Compound & Symmetry & Functional & Result \\
\hline
CuSn$_{3}$As$_{5}$ & No. 194 & r2SCAN+rVV10 & conventional cell volume (18 atoms) 454.0 Å³ \\
In$_{2}$Ga$_{3}$As$_{2}$Sb$_{3}$ & No. 160 & PBEsol & cell volume (hexagonal axes, 30 atoms) 855.4 Å³ \\
Y2PdAu & Fm-3m & PBE & unit cell volume (Z = 4) 361.8 Å³ \\
SrCrC$_{3}$I$_{4}$ & No. 12 & r2SCAN+rVV10 & cell volume (Z = 4) 1013 Å³ \\
Co$_{4}$Rh & No. 87 & PBEsol & cell volume 112.3 Å³; number of atoms in the cell 10 \\
ordered Sn$_{0.5}$Si$_{0.125}$Ge$_{0.375}$ & No. 8 & PBEsol & cell volume 449.0 Å³; number of atoms in the cell 16; volume per atom 28.07 Å³ \\
FeB-type HfSi & Pnma & PBE & conventional cell volume 137.2 Å³; number of formula units Z 4; volume per atom 17.15 Å³ \\
PtIr2CuAl4 & P4mm & r2SCAN+D3(BJ) & unit cell volume (Z = 1) 106.6 Å³; volume per atom 13.32 Å³ \\
BaSWO$_{6}$ & No. 143 & PBEsol & volume of the unit cell 138.8 Å³; number of formula units Z 1; volume per atom 15.42 Å³ \\
TlBO$_{3}$ & No. 167 & HSE06 & unit cell volume (hexagonal axes, 30 atoms) 342.9 Å³ \\
Cu$_{2}$(PO$_{4}$)F & No. 15 & r2SCAN+U & cell volume 689.3 Å³; number of formula units Z 8 \\
Ti2CuB3 & Cmcm & r²SCAN & conventional cell volume 231.4 Å³; number of formula units Z 4; volume per atom 9.640 Å³ \\
rutile MnF$_{2}$ & - & PET-OMat-S (machine-learned potential) & cell volume (Z = 2) 82.84 Å³; volume per atom 13.81 Å³ \\
SiOS & No. 24 & r2SCAN+rVV10 & unit cell volume (12 atoms) 216.5 Å³ \\
BaTe$_{3}$ & No. 113 & r²SCAN & volume of the conventional unit cell (Z = 2) 289.7 Å³ \\
magnetoplumbite-type SrFe$_{12}$O$_{19}$ & - & PBE & unit cell volume (Z = 2) 661.1 Å³; volume per atom 10.33 Å³ \\